Computed values

* Sc-Co-Al compound ScCo3Al2 (space group #164): r²SCAN tensile strain at the peak stress 20 %, ideal tensile strength along c 19.3 GPa